DFT results

hexagonal C<sub>3</sub>Eu<sub>3</sub>Fe in P6<sub>3</sub>/m / PBE+U / conventional cell volume (14 atoms): 276.5 Å³
B2 AgMg / RPBE / conventional cell volume (Z = 1): 38.64 Å³